Computed values

Be₅Fe (F4̄3m), +3% uniaxial strain along [001] by TM => net magnetic moment 0.26 μB per atom
Cd(N₂H₅)₂(SO₄)₂ (P1̄) by r²SCAN+rVV10 => electrons per atom (filled shells, Cd 4d) 10, band centre from the valence band top (filled shells, Cd 4d) -6.03 eV, electrons per atom (filled shells, N 2p) 3.8, band centre from the valence band top (filled shells, N 2p) -6.39 eV, electrons per atom (filled shells, H 1s) 0.4, band centre from the valence band top (filled shells, H 1s) -7.15 eV
Sr₂Sn₃O₈ (C2/m) by r2SCAN => rms displacement along one axis at 0 K (Sr) 0.039 Å, rms displacement along one axis at 0 K (Sn) 0.031 Å, rms displacement along one axis at 0 K (O) 0.055 Å
Ni3Zn (Pmmn) by r2SCAN => mean Bader basin volume (Ni) 11.2 Å³, mean Bader basin volume (Zn) 10.6 Å³
FeRuCu₂O₈ (I4̄), on the lattice of FeRuAg2O8 by r2SCAN => mean distance to the nearest neighbour 1.819 Å, mean distance from the Cu site to its 8 nearest neighbours 2.414 Å
(111) Cu3Au-type MnNi₃ surface by r2SCAN => work function 4.67 eV
Ta₂Nb₅Mo (I4/mmm) by r2SCAN => interband ε2 (3 eV) 20, interband ε2 (5 eV) 22
MgMnB₂O₅ (P1̄) by r²SCAN+U => elastic constant (C45) -14.1 GPa, elastic constant (C46) 8.8 GPa, elastic constant (C56) -8.4 GPa
YMgAlSe₄ (Imma), Al vacancy by HSE06 => transition level above valence band (+3/+2) 0.10 eV, transition level below conduction band (+3/+2) 1.30 eV, transition level above valence band (+2/+1) 0.23 eV, transition level below conduction band (+2/+1) 1.17 eV, transition level above valence band (+1/-3) 0.97 eV, transition level below conduction band (+1/-3) 0.43 eV
YGe (001) on top of hexagonal GaN (101̄0) by r²SCAN+rVV10 => shortest distance across 2.26 Å, interface dipole -1.13 eV
calcite-type ScBO3 (R-3c), Cl on O's site by r²SCAN with HSE06 band edges (remark: further charges may be stable) => zero phonon line (hole capture at charge 0) 5.42 eV, relaxation energy (hole capture at charge 0) 0.94 eV, mean phonon energy (hole capture at charge 0) 85 meV, lower bound on the Huang Rhys factor (hole capture at charge 0) 11.1, classical barrier to nonradiative capture (hole capture at charge 0) 5.35 eV, emission peak if radiative (hole capture at charge 0) 4.48 eV
Ag₃MnCl₇ (Cm) by r²SCAN+U+rVV10 => field gradient Vzz (Mn) -0.64 ×10²¹ V/m², field gradient's asymmetry (Mn) 0.68, quadrupole coupling size (Mn) 5.12 MHz, highest NQR line (Mn) 1.43 MHz
HfMn₂ (P6₃/mmc) by r2SCAN => percent change of axes for 1 percent of volume (a) 0.33, percent change of axes for 1 percent of volume (c) 0.33
Sc₂HfRh₅B₂ (P4/mbm) by r2SCAN => wavelength (dip in reflectance) 500 nm, reflectance (dip in reflectance) 41 %
LaCuZr2N4 (Cmcm) by r2SCAN => electron mass (along a) 0.45 m_e, electron mass (along b) 1.2 m_e, electron mass (along c) 3.2 m_e
Cd₄TeSeS₂ (I4̄2m), Te vacancy by HSE06 (remark: further charges may be stable) => transition level above valence band (+2/0) 1.12 eV, transition level below conduction band (+2/0) 0.48 eV
CrCo2Te4 (C2/m) by PET-OMat-S (machine-learned potential) => volume 21.2 Å³ per atom
(110) InGa₂AlO₆ surface (C2/c), O termination above In, from the bulk band edges by r2SCAN => surface ionization energy 7.12 eV
MnBeZn₂O₄ (I4̄2m), on the lattice of MgBeZn2O4 by r2SCAN => lowest optical phonon at the zone centre (negative if imaginary) 135.5 cm⁻¹
Bi₆TiO₈(PO₄)₂ (C2), negative charge carriers (e⁻) by r²SCAN + SOC => Seebeck coefficient at 900 K (doping 1e+18 per cm³) -763 μV/K, Seebeck coefficient at 900 K (doping 1e+19 per cm³) -565 μV/K, Seebeck coefficient at 900 K (doping 1e+20 per cm³) -366 μV/K, Seebeck coefficient at 900 K (doping 1e+21 per cm³) -163 μV/K
SrCaRu₂O₈ (P3̄m1), Mössbauer signal from 99Ru nuclei by r2SCAN => isomer shift against Ru metal (Ru) 0.46 mm/s, quadrupole coupling (Ru) 0.26 mm/s, field gradient Vzz (Ru) 3.42 ×10²¹ V/m², field gradient's asymmetry (Ru) 0.03
Ga3Te2 (P-3m1) by r²SCAN+rVV10 => formation energy -0.27 eV per atom
Nb₄GaTe₆Se₂ (Imm2) by r2SCAN => density of states within about 0.4 eV of the Fermi level 0.410 states/eV per atom
Cs2LaCu3F12 (R-3m) by r2SCAN => quadrupole coupling size (La) 105 MHz, highest NQR line (La) 22.6 MHz, field gradient Vzz (Cu) 15.2 ×10²¹ V/m², field gradient's asymmetry (Cu) 0.05, quadrupole coupling size (Cu) 80.6 MHz, highest NQR line (Cu) 40.3 MHz
C₁₀H₄Cl₂N₄S₄ (P2₁/c) by TM => hole mass (harmonic mean over directions) 0.952 m_e
NiIrGa (Cm) by r2SCAN => formation energy -0.30 eV per atom
Tl₂SnBr₆ (Fm3̄m), on the lattice of Tl2SnCl6 by r2SCAN (remark: doubtful) => hole mass (harmonic mean over directions) 0.936 m_e
CsLaS₂O₈ (P3̄m1) by PBEsol (remark: without LO-TO splitting) => highest zone-center phonon frequency 1254 cm⁻¹
(100) ScFeC₂ surface (P4/nmm), ScFeC₂ termination above ScFeC₂ by r2SCAN => work function 3.61 eV
NbNi₃, film with its surfaces parallel to the (001) planes, about 14 Å thick, with Ta for the outermost Nb by PBEsol => work function 4.47 eV
Mn₃Pd₄Al (I4/mmm) by r2SCAN => nearest neighbours (Mn–Pd) 2.66 Å, nearest neighbours (Pd–Al) 2.66 Å
CaZnSn (Pnma) by r2SCAN => interband ε2 (0.5 eV) 11, interband ε2 (0.75 eV) 6.8, interband ε2 (1 eV) 9.0, interband ε2 (1.25 eV) 23, interband ε2 (1.5 eV) 25, interband ε2 (2 eV) 27